First-principles data

- Mn4ZnO8 [C2/m]: revPBE (remark: another spin order may be lower) net moment per formula unit 1.71 μB
- Ti2ZnN MAX phase: r2SCAN total magnetic moment per formula unit 0.00 μB
- Cs2Ag2CrS4 [Ibam]: r2SCAN+rVV10 total magnetic moment 0.00 μB per formula unit
- CrOCl [Pmmn]: BEEF-vdW net moment 3.0 μB/formula unit
- Ti2NbO6 [P-31m]: r2SCAN total spin moment 1.00 μB/formula unit
- Ba2TlSn [P4/mmm]: r2SCAN magnetic moment 0.00 μB/formula unit
- CoPt7 [I4/mmm]: PBEsol (remark: another spin order may be lower) net moment per formula unit 3.53 μB
- La2NdCuAl2O9 [C2/c]: r2SCAN (remark: 4f moments left out) net moment 0.00 μB/formula unit
- Ti4NiBi2 [I4/mcm]: PBE net magnetic moment 0.00 μB/formula unit
- MnB2 [P6/mmm]: PBEsol (remark: not the ground state) total magnetic moment 1.71 μB per formula unit
- Li2HgZnI4 [I-42m]: r2SCAN magnetic moment 0.00 μB/formula unit
- AcThB2C2 [P-1]: r2SCAN total magnetic moment 0.00 μB/formula unit
- CuPS3 [C2221]: HSEsol total spin moment 0.00 μB per formula unit
- La2Co2O3Se2 [I4/mmm]: r2SCAN (remark: not the ground state) total magnetic moment per formula unit 6.00 μB
- Mn2Rh3Au3 [P-4m2]: PBE (remark: another spin order may be lower) magnetic moment per formula unit 7.82 μB
- InAlF4 [Cc]: r2SCAN total magnetic moment 0.00 μB per formula unit
- Cs2InVI6 [C2/m]: r2SCAN+U+rVV10 total spin moment 0.00 μB per formula unit
- Y2ScAg [P4/mmm]: r2SCAN magnetic moment 2.33 μB per formula unit
- Ba3In2O5F2 [I4/mmm]: r2SCAN+rVV10 total magnetic moment 0.00 μB per formula unit
- ThTi2O6 [C2/m]: HSE06 total spin moment 0.00 μB/formula unit
- CoFe7 [Fm-3m]: HISS (remark: another spin order may be lower) total magnetic moment 23.30 μB per formula unit
- chalcopyrite CdSnAs2 [I-42d]: r2SCAN total spin moment per formula unit 0.00 μB
- FePt2Hg [P4/mmm]: SOGGA (remark: other calculations of this phase find no net moment) net magnetic moment 3.54 μB per formula unit
- Ce2Ni5C3 [P4/mbm]: r2SCAN total magnetic moment 1.73 μB/formula unit
- inverse spinel Mg2TiO4 [Imma]: r2SCAN total magnetic moment 0.00 μB/formula unit
- Cu2Pd3Se4 [P2_1]: r2SCAN magnetic moment per formula unit 0.00 μB
- 1T-Nb2CS2: rev-vdW-DF2 magnetic moment 0.00 μB/formula unit
- LiTlTe [P6_3/mmc]: r2SCAN+rVV10 total magnetic moment 0.00 μB per formula unit
- YMnCoC2 [I-4m2]: r2SCAN magnetic moment 0.00 μB per formula unit
- Ca2YAgTe4 [I4/mmm]: r2SCAN+rVV10 total magnetic moment per formula unit 0.00 μB
- PtInTe [R-3m]: r2SCAN+rVV10 net magnetic moment 0.00 μB per formula unit
- RhIrPt [P-3m1]: r2SCAN total spin moment 0.00 μB per formula unit